Calculated properties

Pb3GeS4 (Pmn21, #31), (010) facet / r2SCAN+rVV10 / surface ionization potential (IP): 4.64 eV